crystal	space group	experimental value	method	magnetic polarization J (spin only) [T]
VRb2S3	Cmcm	-	r2SCAN + SOC	0.07
ZnFe4Hf	F-43m	-	r2SCAN + SOC	1.22
VTeI	P21/m	-	r2SCAN + SOC	0.27
RbCrV2O7	P2/c	-	r2SCAN + SOC	0.25
Co14FeGe	P4/mmm	-	r2SCAN + SOC	1.83
Mn5Ge	Cmmm	-	r2SCAN + SOC	0.34
Zn4Ni15Fe	P4/mmm	-	r2SCAN + SOC	0.57
Ir3Mn2Ti	Cmmm	-	r2SCAN + SOC	1.22
RhCoFe4	C2/m	-	r2SCAN + SOC	2.30
Al2Co15Ce2	R-3m	-	r2SCAN + SOC	1.02
MnNi3	Pmmm	MnNi3 (Cu3Au(L1_2) type, ordered, Pm-3m): saturation magnetisation 1.09 T (extrapolated to 0 K, highest reported value)	r2SCAN + SOC	1.45
Pt3Rh2Ni4	C2/m	-	r2SCAN + SOC	0.65